First-principles data

Within DFT-PBEsol, orthorhombic BaTa2O6 (space group Pbam, #55) is found to have a volume of the unit cell (Z = 2) of 246.5 Å³.
Within rev-vdW-DF2, ZrSn2Se6 (space group P-31c) is found to have a volume of the unit cell of 472.8 Å³ and a number of atoms in the cell of 18.
Within r²SCAN+rVV10, Al2Se (space group P-3m1) is found to have a volume of the unit cell of 57.78 Å³ and a number of atoms in the cell of 3.
Within r²SCAN+rVV10, orthorhombic BaH2At (space group Fmmm, #69) is found to have a volume of the unit cell (32 atoms) of 857.3 Å³ and a volume per atom of 26.79 Å³.
Within DFT-r2SCAN, tetragonal Cu2HgSnTe4 (space group I-42m, #121) is found to have a volume of the unit cell of 484.6 Å³ and a number of atoms in the cell of 16.
Within DFT-r2SCAN, Ni5Zn2Ge (space group I4/mmm) is found to have a volume of the unit cell (16 atoms) of 181.1 Å³.
monoclinic ZrO2 (space group P2_1/c, #14) was studied in SevenNet-l3i5 (machine-learned potential), where its volume of the unit cell (Z = 4) equals 146.8 Å³ and its volume per atom equals 12.24 Å³.
Within PET-OMat-S (machine-learned potential), monoclinic GeSi2C2Sn (space group Cm, #8) is found to have a volume of the unit cell (12 atoms) of 184.7 Å³.
FrAu2CuS2 (space group C2/m) was studied in DFT-PBEsol, where its volume of the unit cell (Z = 2) equals 346.2 Å³.
Within DFT-HSE06, NbTa2Mo (space group F-43m) is found to have a volume of the unit cell of 275.3 Å³ and a number of formula units Z of 4.
Within SevenNet-l3i5 (machine-learned potential), hexagonal Ti2Se (space group P6_3/mmc, #194) is found to have a volume of the unit cell (6 atoms) of 105.3 Å³ and a volume per atom of 17.56 Å³.
Within PW91, tetragonal SrCaPb2O6 (space group P4/mmm, #123) is found to have a volume of the unit cell of 159.6 Å³ and a number of formula units Z of 1.
Within WC, cubic NbRhSn (space group F-43m, #216) is found to have a volume of the unit cell of 231.1 Å³, a number of formula units Z of 4 and a volume per atom of 19.26 Å³.
Within HISS, MgAuZn2 (space group P4/mmm) is found to have a volume of the unit cell of 65.06 Å³ and a number of atoms in the cell of 4.
rhombohedral LaSc2Cu2Ga2 (space group R-3m, #166) was studied in DFT-r2SCAN, where its volume of the unit cell (hexagonal axes, 21 atoms) equals 424.2 Å³.
Sc10Ti13N27 (space group C2/m) was studied in DFT-r2SCAN, where its volume of the unit cell (Z = 2) equals 1096 Å³.
monoclinic CuAgHgSiSe2Te2 (space group C2, #5) was studied in DFT-r2SCAN, where its volume of the unit cell equals 431.2 Å³, its number of atoms in the cell equals 16 and its volume per atom equals 26.95 Å³.
tetragonal Na2CdSn (space group P4/nmm, #129) was studied in r²SCAN+rVV10, where its volume of the unit cell equals 194.3 Å³ and its number of formula units Z equals 2.
Within DFT-PBEsol, monoclinic CsH3Zn2S2O10 (space group C2/m, #12) is found to have a volume of the unit cell of 456.6 Å³ and a number of formula units Z of 2.
trigonal Ca3Ga3Si2SbO14 (space group P321, #150) was studied in DFT-HSE06, where its volume of the unit cell (Z = 1) equals 286.1 Å³ and its volume per atom equals 12.44 Å³.
Within r²SCAN+rVV10, orthorhombic Si2O3(CO3) (space group Pmn2_1, #31) is found to have a volume of the unit cell (18 atoms) of 221.6 Å³.
jamesonite (Pb4FeSb6S14) was studied in rVV10, where its volume of the unit cell (Z = 2) equals 1226 Å³.
trigonal Pb2CdI6 (space group P-31m, #162) was studied in PET-OMAD-S+D3(BJ) (machine-learned potential), where its volume of the unit cell (Z = 1) equals 326.2 Å³.
cubic Ba2HfZrO6 (space group Fm-3m, #225) was studied in DFT-HSE06, where its volume of the unit cell equals 586.0 Å³ and its number of formula units Z equals 4.